Q: What does r2SCAN + SOC give for Ag2HgGeSeS3 in Cm, no. 8 (remark: The undoped crystal's own electrons and holes change the coefficient by 10 μV/K or more up to 10¹⁹ per cm³ at 600 K and up to 10²⁰ at 900 K, and the second set's often at heavier doping and lower temperature too. Those values, of which some even have their sign reversed, hang on the gap, and on giving electrons and holes the same relaxation time. r2SCAN usually makes a gap too narrow. HSE06 gives these bands a gap of 1.04 eV)?
A: The undoped conductivity over relaxation time (best conducting, 300 K) is 0.00077 ×10¹⁸ per Ω m s, the undoped conductivity over relaxation time (best conducting, 600 K) is 0.13 ×10¹⁸ per Ω m s, the undoped conductivity over relaxation time (best conducting, 900 K) is 0.82 ×10¹⁸ per Ω m s, the undoped conductivity over relaxation time (second, 300 K) is 0.00069 ×10¹⁸ per Ω m s, the undoped conductivity over relaxation time (second, 600 K) is 0.12 ×10¹⁸ per Ω m s and the undoped conductivity over relaxation time (second, 900 K) is 0.77 ×10¹⁸ per Ω m s.

Task: estimate the r2SCAN + SOC result for CaAgAs in P-62m, no. 189 (remark: The undoped crystal's own electrons and holes change the coefficient by 10 μV/K or more up to 10¹⁸ per cm³ at 300 K, up to 10¹⁹ at 600 K and up to 10¹⁹ at 900 K, and the second set's often at heavier doping and lower temperature too. Those values hang on the gap, and on giving electrons and holes the same relaxation time. r2SCAN usually makes a gap too narrow. HSE06 gives these bands a gap of 0.07 eV).
Answer: undoped conductivity over relaxation time (300 K) 0.77 ×10¹⁸ per Ω m s, undoped conductivity over relaxation time (600 K) 2.4 ×10¹⁸ per Ω m s and undoped conductivity over relaxation time (900 K) 4.0 ×10¹⁸ per Ω m s

Q: What does r2SCAN + SOC give for LaNb7O12 in P21/c, no. 14 (remark: The undoped crystal's own electrons and holes change the coefficient by 10 μV/K or more up to 10¹⁹ per cm³ at 600 K and up to 10²⁰ at 900 K, and the second set's often at heavier doping and lower temperature too. Those values hang on the gap, and on giving electrons and holes the same relaxation time. r2SCAN usually makes a gap too narrow. In the DFT code and without spin-orbit coupling, HSE06 gives these bands a gap of 1.21 eV)?
A: The undoped conductivity over relaxation time (third, 300 K) is 1.3e-05 ×10¹⁸ per Ω m s, the undoped conductivity over relaxation time (third, 600 K) is 0.0088 ×10¹⁸ per Ω m s and the undoped conductivity over relaxation time (third, 900 K) is 0.077 ×10¹⁸ per Ω m s.

Q: What does r2SCAN + SOC give for marcasite ruthenium diphosphide (remark: The undoped crystal's own electrons and holes change the coefficient by 10 μV/K or more up to 10¹⁸ per cm³ at 600 K and up to 10¹⁹ at 900 K, and the second set's often at heavier doping and lower temperature too. Those values hang on the gap, and on giving electrons and holes the same relaxation time. r2SCAN usually makes a gap too narrow. HSE06 gives these bands a gap of 1.05 eV)?
A: The undoped conductivity over relaxation time (c, 300 K) is 2e-05 ×10¹⁸ per Ω m s, the undoped conductivity over relaxation time (c, 600 K) is 0.024 ×10¹⁸ per Ω m s and the undoped conductivity over relaxation time (c, 900 K) is 0.34 ×10¹⁸ per Ω m s.

Task: estimate the HSE06 + SOC result for Ba2Bi2O2S3 in C2/m, no. 12.
Answer: undoped conductivity over relaxation time (900 K) 0.00015 ×10¹⁸ per Ω m s

Task: estimate the HSE06 + SOC result for MgAs4 in P41212, no. 92.
Answer: undoped conductivity over relaxation time (900 K) 0.0014 ×10¹⁸ per Ω m s

Task: estimate the r2SCAN + SOC result for LuIrSi in Pnma (remark: The undoped crystal's own electrons and holes change the coefficient by 10 μV/K or more up to 10²¹ per cm³ at 300 K, up to 10²¹ at 600 K and up to 10²¹ at 900 K, and the second set's often at heavier doping and lower temperature too. Those values, of which some even have their sign reversed, hang on the overlap, and on giving electrons and holes the same relaxation time. HSE06 gives these bands no gap).
Answer: undoped conductivity over relaxation time (a, 300 K) 65 ×10¹⁸ per Ω m s, undoped conductivity over relaxation time (a, 600 K) 66 ×10¹⁸ per Ω m s, undoped conductivity over relaxation time (a, 900 K) 67 ×10¹⁸ per Ω m s, undoped conductivity over relaxation time (b, 300 K) 140 ×10¹⁸ per Ω m s, undoped conductivity over relaxation time (b, 600 K) 140 ×10¹⁸ per Ω m s and undoped conductivity over relaxation time (b, 900 K) 140 ×10¹⁸ per Ω m s

Task: estimate the r2SCAN + SOC result for Ba3AsN in C2/m, no. 12.
Answer: undoped conductivity over relaxation time (600 K) 3.2e-05 ×10¹⁸ per Ω m s and undoped conductivity over relaxation time (900 K) 0.0031 ×10¹⁸ per Ω m s

Task: estimate the HSE06 + SOC result for Ba5BiSbO2 in P4/mmm, no. 123.
Answer: undoped conductivity over relaxation time (a, 300 K) 2.7e-05 ×10¹⁸ per Ω m s, undoped conductivity over relaxation time (a, 600 K) 0.011 ×10¹⁸ per Ω m s, undoped conductivity over relaxation time (a, 900 K) 0.11 ×10¹⁸ per Ω m s, undoped conductivity over relaxation time (c, 300 K) 4.4e-05 ×10¹⁸ per Ω m s, undoped conductivity over relaxation time (c, 600 K) 0.022 ×10¹⁸ per Ω m s and undoped conductivity over relaxation time (c, 900 K) 0.23 ×10¹⁸ per Ω m s

Q: What does r2SCAN + SOC give for β-zirconium monosilicide (remark: The undoped crystal's own electrons and holes change the coefficient by 10 μV/K or more up to 10²¹ per cm³ at 300 K, up to 10²¹ at 600 K and up to 10²¹ at 900 K, and the second set's often at heavier doping and lower temperature too. Those values, of which some even have their sign reversed, hang on the overlap, and on giving electrons and holes the same relaxation time. HSE06 gives these bands no gap)?
A: The undoped conductivity over relaxation time (300 K) is 260 ×10¹⁸ per Ω m s, the undoped conductivity over relaxation time (600 K) is 260 ×10¹⁸ per Ω m s and the undoped conductivity over relaxation time (900 K) is 260 ×10¹⁸ per Ω m s.

Q: What does HSE06 + SOC give for Cu2ZnGeSe2S2 in Pmn21, no. 31?
A: The undoped conductivity over relaxation time (a, 900 K) is 0.00071 ×10¹⁸ per Ω m s, the undoped conductivity over relaxation time (b, 900 K) is 0.00040 ×10¹⁸ per Ω m s and the undoped conductivity over relaxation time (c, 900 K) is 0.00048 ×10¹⁸ per Ω m s.

Q: What does r2SCAN + SOC give for ZrRhSb in F-43m, no. 216 (remark: The undoped crystal's own electrons and holes change the coefficient by 10 μV/K or more up to 10¹⁸ per cm³ at 900 K, and the second set's often at heavier doping and lower temperature too. Those values hang on the gap, and on giving electrons and holes the same relaxation time. HSE06 gives these bands a gap of 1.49 eV)?
A: The undoped conductivity over relaxation time (600 K) is 7.2e-05 ×10¹⁸ per Ω m s and the undoped conductivity over relaxation time (900 K) is 0.0079 ×10¹⁸ per Ω m s.

Task: estimate the HSE06 + SOC result for D022 niobium trialuminide.
Answer: undoped conductivity over relaxation time (a, 300 K) 51 ×10¹⁸ per Ω m s, undoped conductivity over relaxation time (a, 600 K) 52 ×10¹⁸ per Ω m s, undoped conductivity over relaxation time (a, 900 K) 52 ×10¹⁸ per Ω m s, undoped conductivity over relaxation time (c, 300 K) 52 ×10¹⁸ per Ω m s, undoped conductivity over relaxation time (c, 600 K) 58 ×10¹⁸ per Ω m s and undoped conductivity over relaxation time (c, 900 K) 65 ×10¹⁸ per Ω m s

Q: What does HSE06 + SOC give for PbS3 in P21/m, no. 11?
A: The undoped conductivity over relaxation time (best conducting, 300 K) is 2.4e-05 ×10¹⁸ per Ω m s, the undoped conductivity over relaxation time (best conducting, 600 K) is 0.021 ×10¹⁸ per Ω m s, the undoped conductivity over relaxation time (best conducting, 900 K) is 0.25 ×10¹⁸ per Ω m s, the undoped conductivity over relaxation time (second, 300 K) is 1.5e-05 ×10¹⁸ per Ω m s, the undoped conductivity over relaxation time (second, 600 K) is 0.014 ×10¹⁸ per Ω m s and the undoped conductivity over relaxation time (second, 900 K) is 0.18 ×10¹⁸ per Ω m s.

Q: What does r2SCAN + SOC give for Cd2TeSe in P3m1, no. 156 (remark: The undoped crystal's own electrons and holes change the coefficient by 10 μV/K or more up to 10¹⁸ per cm³ at 600 K and up to 10¹⁹ at 900 K, and the second set's often at heavier doping and lower temperature too. Those values, of which some even have their sign reversed, hang on the gap, and on giving electrons and holes the same relaxation time. r2SCAN usually makes a gap too narrow. HSE06 gives these bands a gap of 0.78 eV)?
A: The undoped conductivity over relaxation time (a, 300 K) is 0.00019 ×10¹⁸ per Ω m s, the undoped conductivity over relaxation time (a, 600 K) is 0.038 ×10¹⁸ per Ω m s, the undoped conductivity over relaxation time (a, 900 K) is 0.28 ×10¹⁸ per Ω m s, the undoped conductivity over relaxation time (c, 300 K) is 0.00015 ×10¹⁸ per Ω m s, the undoped conductivity over relaxation time (c, 600 K) is 0.032 ×10¹⁸ per Ω m s and the undoped conductivity over relaxation time (c, 900 K) is 0.24 ×10¹⁸ per Ω m s.

Q: What does r2SCAN + SOC give for YAsTe in Pnma (remark: The undoped crystal's own electrons and holes change the coefficient by 10 μV/K or more up to 10²¹ per cm³ at 300 K, up to 10²¹ at 600 K and up to 10²¹ at 900 K, and the second set's often at heavier doping and lower temperature too. Those values, of which some even have their sign reversed, hang on the overlap, and on giving electrons and holes the same relaxation time. r2SCAN can close a real gap. HSE06 gives these bands no gap)?
A: The undoped conductivity over relaxation time (b, 300 K) is 120 ×10¹⁸ per Ω m s, the undoped conductivity over relaxation time (b, 600 K) is 140 ×10¹⁸ per Ω m s and the undoped conductivity over relaxation time (b, 900 K) is 160 ×10¹⁸ per Ω m s.

Task: estimate the r2SCAN + SOC result for LaAg2BiO2Se2 in P4mm (remark: The undoped crystal's own electrons and holes change the coefficient by 10 μV/K or more up to 10¹⁸ per cm³ at 600 K and up to 10²⁰ at 900 K, and the second set's often at heavier doping and lower temperature too. Those values, of which some even have their sign reversed, hang on the gap, and on giving electrons and holes the same relaxation time. r2SCAN usually makes a gap too narrow. HSE06 gives these bands a gap of 0.92 eV).
Answer: undoped conductivity over relaxation time (300 K) 7.2e-05 ×10¹⁸ per Ω m s, undoped conductivity over relaxation time (600 K) 0.046 ×10¹⁸ per Ω m s and undoped conductivity over relaxation time (900 K) 0.47 ×10¹⁸ per Ω m s

Task: estimate the r2SCAN + SOC result for CuGe2P3 in Cc, no. 9 (remark: The undoped crystal's own electrons and holes change the coefficient by 10 μV/K or more up to 10¹⁸ per cm³ at 300 K, up to 10¹⁹ at 600 K and up to 10²⁰ at 900 K, and the second set's often at heavier doping and lower temperature too. Those values, of which some even have their sign reversed, hang on the gap, and on giving electrons and holes the same relaxation time. r2SCAN usually makes a gap too narrow. HSE06 gives these bands a gap of 0.64 eV).
Answer: undoped conductivity over relaxation time (300 K) 0.046 ×10¹⁸ per Ω m s, undoped conductivity over relaxation time (600 K) 0.77 ×10¹⁸ per Ω m s and undoped conductivity over relaxation time (900 K) 2.6 ×10¹⁸ per Ω m s

Q: What does r2SCAN + SOC give for Cu2SiS3 in Imm2 (remark: The undoped crystal's own electrons and holes change the coefficient by 10 μV/K or more up to 10¹⁹ per cm³ at 600 K and up to 10²⁰ at 900 K, and the second set's often at heavier doping and lower temperature too. Those values, of which some even have their sign reversed, hang on the gap, and on giving electrons and holes the same relaxation time. r2SCAN usually makes a gap too narrow. HSE06 gives these bands a gap of 1.14 eV)?
A: The undoped conductivity over relaxation time (c, 300 K) is 0.00046 ×10¹⁸ per Ω m s, the undoped conductivity over relaxation time (c, 600 K) is 0.063 ×10¹⁸ per Ω m s and the undoped conductivity over relaxation time (c, 900 K) is 0.38 ×10¹⁸ per Ω m s.

Task: estimate the r2SCAN+U + SOC result for La4NiO8 in Cmmm (remark: The undoped crystal's own electrons and holes change the coefficient by 10 μV/K or more up to 10¹⁹ per cm³ at 900 K, and the second set's often at heavier doping and lower temperature too. Those values hang on the gap, and on giving electrons and holes the same relaxation time. HSE06 gives these bands a gap of 2.18 eV).
Answer: undoped conductivity over relaxation time (a, 600 K) 0.00037 ×10¹⁸ per Ω m s, undoped conductivity over relaxation time (a, 900 K) 0.019 ×10¹⁸ per Ω m s, undoped conductivity over relaxation time (b, 600 K) 0.00025 ×10¹⁸ per Ω m s, undoped conductivity over relaxation time (b, 900 K) 0.012 ×10¹⁸ per Ω m s, undoped conductivity over relaxation time (c, 600 K) 0.00011 ×10¹⁸ per Ω m s and undoped conductivity over relaxation time (c, 900 K) 0.0060 ×10¹⁸ per Ω m s

Task: estimate the HSE06 + SOC result for Ca3VN3 in Cmcm, no. 63.
Answer: undoped conductivity over relaxation time (900 K) 0.00030 ×10¹⁸ per Ω m s

Q: What does r2SCAN + SOC give for CuNb13O33 in C2/m, no. 12 (remark: The undoped crystal's own electrons and holes change the coefficient by 10 μV/K or more up to 10¹⁹ per cm³ at 900 K, and the second set's often at heavier doping and lower temperature too. Those values, of which some even have their sign reversed, hang on the gap, and on giving electrons and holes the same relaxation time. r2SCAN usually makes a gap too narrow. HSE06 gives these bands a gap of 1.95 eV; The holes are so heavy that they may hop rather than move in bands, which the calculation assumes)?
A: The undoped conductivity over relaxation time (600 K) is 0.00048 ×10¹⁸ per Ω m s and the undoped conductivity over relaxation time (900 K) is 0.015 ×10¹⁸ per Ω m s.

Task: estimate the HSE06 + SOC result for SnTa3S6 in P63/mcm, no. 193.
Answer: undoped conductivity over relaxation time (a, 300 K) 190 ×10¹⁸ per Ω m s, undoped conductivity over relaxation time (a, 600 K) 190 ×10¹⁸ per Ω m s, undoped conductivity over relaxation time (a, 900 K) 190 ×10¹⁸ per Ω m s, undoped conductivity over relaxation time (c, 300 K) 6.3 ×10¹⁸ per Ω m s, undoped conductivity over relaxation time (c, 600 K) 6.3 ×10¹⁸ per Ω m s and undoped conductivity over relaxation time (c, 900 K) 6.1 ×10¹⁸ per Ω m s

Q: What does r2SCAN + SOC give for Zr2TiPd4As4 in Pm, no. 6 (remark: The undoped crystal's own electrons and holes change the coefficient by 10 μV/K or more up to 10²⁰ per cm³ at 300 K, up to 10²¹ at 600 K and up to 10²¹ at 900 K, and the second set's often at heavier doping and lower temperature too. Those values, of which some even have their sign reversed, hang on the overlap, and on giving electrons and holes the same relaxation time. r2SCAN can close a real gap. HSE06 gives these bands no gap)?
A: The undoped conductivity over relaxation time (third, 300 K) is 15 ×10¹⁸ per Ω m s, the undoped conductivity over relaxation time (third, 600 K) is 17 ×10¹⁸ per Ω m s and the undoped conductivity over relaxation time (third, 900 K) is 18 ×10¹⁸ per Ω m s.